Computed values

compound	system	method	remark	result
amorphous TiO2	Os on Ti's site, mean over sites	HSE	this method missed its lab check; a learned potential made the glass	vertical level above valence band (charge 0 to +1) 1.77 eV; vertical level below conduction band (charge 0 to +1) 2.47 eV; vertical level above valence band (charge 0 to -1) 3.96 eV; vertical level below conduction band (charge 0 to -1) 0.28 eV; vertical level above valence band (charge -1 to 0) 2.45 eV; vertical level below conduction band (charge -1 to 0) 1.79 eV
a-ZrO<sub>2</sub>	Ti dopant on a Zr site, mean of the individual site values	HSE	this method missed its lab check; a learned potential made the glass	vertical level above valence band (charge -2 to -1) 3.72 eV; vertical level below conduction band (charge -2 to -1) 1.46 eV
a-In<sub>2</sub>O<sub>3</sub>	Eu dopant on an In site, mean of the individual site values	HSE	this method missed its lab check; a learned potential made the glass; only 3 of 6 sites gave a value	vertical level above valence band (charge +1 to 0) 2.05 eV; vertical level below conduction band (charge +1 to 0) 0.08 eV
a-Si<sub>4</sub>N<sub>2</sub>O<sub>5</sub>	Ni interstitial, mean of the individual site values	HSE	this method missed its lab check in oxides; a learned potential made the glass; HSE06 spreads holes too much in silica; often inside a band	vertical level above valence band (charge +1 to +2) -0.61 eV; vertical level below conduction band (charge +1 to +2) 6.01 eV
amorphous Al2SiO5	F on O's site, mean over sites	HSE	this method missed its lab check; a learned potential made the glass; HSE06 spreads holes too much in silica; only 2 of 6 sites gave a value	vertical level above valence band (charge -1 to 0) 0.72 eV; vertical level below conduction band (charge -1 to 0) 4.94 eV
a-La<sub>2</sub>Si<sub>2</sub>O<sub>7</sub>	Cl dopant on an O site, mean of the individual site values	HSE	this method missed its lab check; a learned potential made the glass; only 1 of 6 sites gave a value	vertical level above valence band (charge 0 to +1) 1.70 eV; vertical level below conduction band (charge 0 to +1) 4.02 eV; vertical level above valence band (charge 0 to -1) 5.00 eV; vertical level below conduction band (charge 0 to -1) 0.71 eV
a-ZnSnO<sub>3</sub>	O monovacancy, mean of the individual site values	HSE	this method missed its lab check; a learned potential made the glass	vertical level above valence band (charge +1 to +2) 1.06 eV; vertical level below conduction band (charge +1 to +2) 1.46 eV; vertical level above valence band (charge 0 to +1) 0.61 eV; vertical level below conduction band (charge 0 to +1) 1.90 eV
a-Hf<sub>2</sub>Si<sub>2</sub>N<sub>2</sub>O<sub>5</sub>	N monovacancy, mean of the individual site values	HSE	this method missed its lab check in oxides; a learned potential made the glass; only 2 of 6 sites gave a value	vertical level above valence band (charge +1 to 0) 4.45 eV; vertical level below conduction band (charge +1 to 0) 0.01 eV
a-Ta<sub>2</sub>O<sub>5</sub>	Y dopant on a Ta site, mean of the individual site values	HSE	this method missed its lab check; a learned potential made the glass; only 1 of 6 sites gave a value	vertical level above valence band (charge -2 to -1) 0.20 eV; vertical level below conduction band (charge -2 to -1) 4.69 eV
a-ZrSiO<sub>4</sub>	O monovacancy, mean of the individual site values	HSE	this method missed its lab check; a learned potential made the glass; only 1 of 6 sites gave a value	vertical level above valence band (charge -1 to -2) 6.18 eV; vertical level below conduction band (charge -1 to -2) -0.55 eV
a-HfO<sub>2</sub>	F interstitial, mean of the individual site values	HSE	this method missed its lab check; a learned potential made the glass	vertical level above valence band (charge 0 to -1) 2.64 eV; vertical level below conduction band (charge 0 to -1) 3.00 eV
a-Si<sub>2</sub>N<sub>2</sub>O	Ir dopant on a Si site, mean of the individual site values	HSE	this method missed its lab check in oxides; a learned potential made the glass	vertical level above valence band (charge -1 to -2) 4.34 eV; vertical level below conduction band (charge -1 to -2) 0.35 eV; vertical level above valence band (charge -2 to -1) 2.13 eV; vertical level below conduction band (charge -2 to -1) 2.56 eV
a-Y<sub>2</sub>O<sub>3</sub>	Ag interstitial, mean of the individual site values	HSE	this method missed its lab check; a learned potential made the glass; only 2 of 5 sites gave a value	vertical level above valence band (charge +1 to 0) 5.20 eV; vertical level below conduction band (charge +1 to 0) 0.00 eV
amorphous InGaZnO4	Co on Ga's site, mean over sites	HSE	this method missed its lab check; a learned potential made the glass	vertical level above valence band (charge +1 to 0) 1.78 eV; vertical level below conduction band (charge +1 to 0) 0.91 eV; vertical level above valence band (charge 0 to +1) 0.08 eV; vertical level below conduction band (charge 0 to +1) 2.65 eV; vertical level above valence band (charge -1 to 0) 1.12 eV; vertical level below conduction band (charge -1 to 0) 1.57 eV
a-GeO<sub>2</sub>	Cu dopant on a Ge site, mean of the individual site values	HSE	this method missed its lab check; a learned potential made the glass	vertical level above valence band (charge -2 to -1) 2.34 eV; vertical level below conduction band (charge -2 to -1) 2.90 eV
a-Al<sub>3</sub>NO<sub>3</sub>	Al self-interstitial, mean of the individual site values	HSE	this method missed its lab check in oxides; a learned potential made the glass; only 1 of 6 sites gave a value	vertical level above valence band (charge +3 to +2) 3.31 eV; vertical level below conduction band (charge +3 to +2) 0.65 eV